Within r2SCAN+rVV10 with HSE06 band edges, the SrMg2Sb2(10-11)/HfGeO4(103) heterointerface is found to have an Ev(SrMg2Sb2) - Ev(HfGeO4) of 2.91 eV and an Ec(SrMg2Sb2) - Ec(HfGeO4) of -2.04 eV.

Within r2SCAN+rVV10 with HSE06 band edges, the InP(110)/AlInN2(100) [wurtzite (11-20)] heterointerface is found to have an Ev(InP) - Ev(AlInN2) of 0.91 eV and an Ec(InP) - Ec(AlInN2) of -0.23 eV.

Fm-3m PbS(100) on R-3 CaPdF6(11-20) was studied in r2SCAN+rVV10 with HSE06 band edges, where its Ev(PbS) - Ev(CaPdF6) equals 3.92 eV.

Within r2SCAN+rVV10 with HSE06 band edges, Fd-3m Si(111) on R-3c IrF3(0001) is found to have an Ev(Si) - Ev(IrF3) of 1.65 eV and an Ec(Si) - Ec(IrF3) of -0.465 eV.

the KCl(100)/cubic HfO2(111) heterointerface was studied in r2SCAN+rVV10 with HSE06 band edges, where its Ev(KCl) - Ev(HfO2) equals -0.491 eV and its Ec(KCl) - Ec(HfO2) equals 0.670 eV.

the Ag2SiS3(001)/Si2N2O(010) heterointerface was studied in r2SCAN+rVV10 with HSE06 band edges, where its Ev(Ag2SiS3) - Ev(Si2N2O) equals 0.523 eV and its Ec(Ag2SiS3) - Ec(Si2N2O) equals -3.62 eV.

the MgAs4(100)/trigonal Si3N4(10-10) heterointerface was studied in r2SCAN+rVV10 with HSE06 band edges, where its Ev(MgAs4) - Ev(Si3N4) equals 0.62 eV and its Ec(MgAs4) - Ec(Si3N4) equals -4.12 eV.

the OsSb2(101)/RuSb2(101) heterointerface was studied in r2SCAN+rVV10 with HSE06 band edges, where its Ev(OsSb2) - Ev(RuSb2) equals -0.102 eV and its Ec(OsSb2) - Ec(RuSb2) equals 0.261 eV.

Within r2SCAN+rVV10 with HSE06 band edges, the HfS2(0001)/Bi2Te2S(0001) heterointerface is found to have an Ev(HfS2) - Ev(Bi2Te2S) of -1.45 eV.

the Sr3V2O8(01-12)/Si3Ge(112) [diamond structure (110)] heterointerface was studied in r2SCAN+rVV10 with HSE06 band edges, where its Ev(Sr3V2O8) - Ev(Si3Ge) equals -4.02 eV and its Ec(Sr3V2O8) - Ec(Si3Ge) equals 0.390 eV.

Immm CsO(011) on R3m InSe(0001) was studied in r2SCAN+rVV10 with HSE06 band edges, where its Ev(CsO) - Ev(InSe) equals 0.78 eV and its Ec(CsO) - Ec(InSe) equals 2.89 eV.

Within r2SCAN+rVV10 with HSE06 band edges, the RbCaF3(100)/KCl(100) heterointerface is found to have an Ev(RbCaF3) - Ev(KCl) of -2.12 eV and an Ec(RbCaF3) - Ec(KCl) of 0.00155 eV.